First-principles data

orthorhombic DyRhZn [Pnma, no. 62] by DFT-r2SCAN => unit cell volume (Z = 4) 221.3 Å³
descloizite (lead zinc vanadate hydroxide) by DFT-r2SCAN => unit cell volume 432.4 Å³, number of atoms in the cell 36